DFT results

Task: estimate the r2SCAN meta-GGA result for SrI2 [C2/m].
Answer: unit-cell volume 1760 Å³ and number of atoms in the cell 30

Q: What does SevenNet-0 (machine-learned potential) give for NiGe [P2_13]?
A: The unit-cell volume (8 atoms) is 104.1 Å³.

Task: estimate the r²SCAN+U result for SrNiO2 [Pmmm].
Answer: unit-cell volume (Z = 1) 53.80 Å³

Task: estimate the r²SCAN+rVV10 result for Ba2BiRhN2 [P4/mmm].
Answer: unit-cell volume 157.7 Å³, number of atoms in the cell 6 and volume per atom 26.28 Å³